Computed values

rVV10 predicts that an isolated sheet of copper vanadium sulfide Cu₂VS₄ [#111] (2-layer slab) has an energy of cleavage of 0.39 J/m2.
HSE06+D3 gives an isolated sheet of LaFI₂ [#194] (2-layer slab) an energy of cleavage of 0.15 J/m2.
r2SCAN+D3(BJ) gives an isolated sheet of AgSb₂Te₄ [#166] (2-layer slab) an energy of cleavage of 0.39 J/m2.